When Co₅TaTi₄ in P4/mmm is calculated with SevenNet-0 (machine-learned potential), the bulk modulus B_0 is 165 GPa.
We ran r2SCAN on F₈Hg₂KLi in P1̄ and found that its heat of formation is -1.88 eV atom⁻¹.
We ran r²SCAN+rVV10 on Cs₃HfS₆Y₂ in C2/m and found that its average volume per atom is 27.1 Å³ per atom.
When Y2Co14Ga3 in R3m is calculated with r2SCAN, the crystallographic density D_x is 8.07 g/cm3.
We ran r2SCAN on NiSi deposited on Si (100), with segregated Pt and found that its interfacial energy γ is 0.97 J m⁻².
We ran HSE06 + SOC on the GaSb₀.₈₇₅As₀.₁₂₅/In₀.₁₂₅Al₀.₃₁₂₅Ga₀.₅₆₂₅As₀.₁₂₅Sb₀.₈₇₅ interface on a (001) AlAs₀.₂₅Sb₀.₇₅ substrate and found that its E_c(second layer) - E_c(first layer) is 0.239 eV, its E_v(first layer) - E_v(second layer) is 0.0652 eV, its computed bandgap of the first layer is 0.581 eV and its computed bandgap of the second layer is 0.885 eV.
When Ba₂F₂Mn₂OSe₂ in I4/mmm is calculated with r²SCAN shifted to the HSE06 gap, the direct-transition absorption onset at α = 1 × 10⁴ cm⁻¹ is 3.42 eV, the computed onset energy in excess of the band gap E_g is 0.76 eV, the direct-transition absorption onset at α = 10 × 10⁴ cm⁻¹ is 3.62 eV, the α_direct at λ = 589 nm is 0.00 per μm and the limiting efficiency of a 0.5-micrometre-thick solar cell based on the direct absorption spectrum is 1.2 %.
We ran r2SCAN on MgNY₂Zr in P4/mmm and found that its plasma energy is 3.28 eV, its v_F,rms is 3.75 ×10⁵ m/s, its ρλ is 18.7 ×10⁻¹⁶ Ω m², its smallest principal plasma frequency is 3.21 eV, its maximum plasma frequency is 3.42 eV and its resistivity–mean free path product along the best axis is 18.0 ×10⁻¹⁶ Ω m².